Computed values

compound, space group, method, result
cubic Laves phase ThIr₂, -, r2SCAN, unit cell volume (24 atoms) 452.2 Å³
Ba₃O₂(SO₄), "Cmc2₁, #36", r2SCAN, unit cell volume 791.6 Å³; number of atoms in the cell 40